Simulation summary

At the r²SCAN level, orthorhombic Si2 Zr1 in Cmcm, #63 shows a percent change of axes for 1 percent of volume (a) of 0.28, a percent change of axes for 1 percent of volume (b) of 0.47 and a percent change of axes for 1 percent of volume (c) of 0.24.
At the r²SCAN level, orthorhombic Ni2 Si1 Sr1 in Pmmn, #59 shows a percent change of axes for 1 percent of volume (a) of 0.22, a percent change of axes for 1 percent of volume (b) of 0.33 and a percent change of axes for 1 percent of volume (c) of 0.46.